Q: What does SevenNet-0 (machine-learned potential) give for B2 TiNi (space group #221)?
A: The volume of the unit cell (2 atoms) is 27.09 Å³.

Q: What does r2SCAN+D4 give for rhombohedral sulfur (space group #148)?
A: The volume of the unit cell (hexagonal axes, 36 atoms) is 895.0 Å³.

Task: estimate the SevenNet-0 (machine-learned potential) result for cubic Bi₃Au (space group #221).
Answer: volume of the unit cell 113.1 Å³, number of atoms in the cell 4 and volume per atom 28.26 Å³

Task: estimate the r2SCAN result for monoclinic Ga₃Zn₃Sb₂AsS₃ (space group #8).
Answer: volume of the unit cell (Z = 2) 559.9 Å³

Q: What does r2SCAN+rVV10 give for tetragonal Ni₂Bi₄LaO₄ (space group #139)?
A: The volume of the unit cell is 418.4 Å³, the number of atoms in the cell is 22 and the volume per atom is 19.02 Å³.

Q: What does SOGGA give for LaRh2SiP (space group I4mm)?
A: The volume of the unit cell is 163.5 Å³ and the number of atoms in the cell is 10.

Q: What does PBEsol give for orthorhombic platinum (space group #63)?
A: The volume of the unit cell (4 atoms) is 60.52 Å³.

Q: What does PET-OMat-S (machine-learned potential) give for A15 Ta₃Ge?
A: The volume of the unit cell (Z = 2) is 139.2 Å³ and the volume per atom is 17.40 Å³.

Task: estimate the r2SCAN result for Sc4As3Te (space group Cmmm).
Answer: volume of the unit cell 346.7 Å³ and number of atoms in the cell 16

Task: estimate the AM05 result for Nb2CoIr3 (space group R-3m).
Answer: volume of the unit cell (hexagonal axes, 18 atoms) 266.4 Å³

Q: What does revPBE give for PtCu3 (space group Pm-3m)?
A: The volume of the unit cell is 52.84 Å³ and the number of atoms in the cell is 4.

Task: estimate the PET-OMat-S (machine-learned potential) result for monoclinic HgCd₅S₆ (space group #8).
Answer: volume of the unit cell (Z = 2) 630.7 Å³

Q: What does AM05 give for tetragonal Ag₂LiSbSe₄ (space group #111)?
A: The volume of the unit cell is 264.4 Å³ and the number of formula units Z is 1.

Task: estimate the HSE06 result for cubic Li₃SbSe₄ (space group #215).
Answer: volume of the unit cell 201.9 Å³ and number of atoms in the cell 8

Q: What does r2SCAN give for perovskite AlTi₃C?
A: The volume of the unit cell is 72.54 Å³ and the number of formula units Z is 1.

Q: What does PET-OMat-S+D3(BJ) (machine-learned potential) give for monoclinic indium(III) bromide (space group #12)?
A: The volume of the unit cell (Z = 4) is 503.8 Å³.

Task: estimate the r2SCAN result for cubic cesium hexafluoroaluminate.
Answer: volume of the unit cell (Z = 4) 795.2 Å³

Task: estimate the PET-OMat-S (machine-learned potential) result for orthorhombic Zr₂SiGe (space group #31).
Answer: volume of the unit cell 147.0 Å³ and number of atoms in the cell 8

Task: estimate the r2SCAN+rVV10 result for orthorhombic Ni₃Pt₆WMo₂ (space group #65).
Answer: volume of the unit cell (24 atoms) 334.5 Å³

Task: estimate the r2SCAN result for tetragonal Pt₉CrY₂ (space group #123).
Answer: volume of the unit cell 197.3 Å³ and number of atoms in the cell 12

Task: estimate the PBEsol result for La2Sc2Ge2C (space group I4/mmm).
Answer: volume of the unit cell (Z = 2) 312.4 Å³

Task: estimate the r2SCAN+D4 result for ZrWMoO8 (space group P3m1).
Answer: volume of the unit cell (11 atoms) 177.3 Å³

Q: What does r2SCAN give for tetragonal AlIr₂NbSr (space group #119)?
A: The volume of the unit cell (Z = 2) is 200.6 Å³.

Q: What does r2SCAN+rVV10 give for Ba(SCN)2 (space group C2/c)?
A: The volume of the unit cell is 582.4 Å³ and the number of formula units Z is 4.